Q: What does DFT (r2SCAN) give for Li2CeAs2 (P-3m1)?
A: The energy separation ΔE to the next valence band is 0.00 eV.